Simulation summary

DFT-LDA gives ZnCdGeSiAs4 [I-4, tetragonal] a conventional cell volume of 361.9 Å³ and a number of formula units Z of 2. r2SCANh gives PdGe11O24 [C2] a conventional cell volume (144 atoms) of 1315 Å³. MACE-MPA-0 (machine-learned potential) predicts that BeAg2SnSe4 [I-4] has a conventional cell volume (16 atoms) of 400.6 Å³ and a volume per atom of 25.04 Å³. r2SCAN meta-GGA gives In2CoAu3Sn3 [P3m1] (remark: not the ground state) a conventional cell volume of 206.6 Å³ and a number of formula units Z of 1.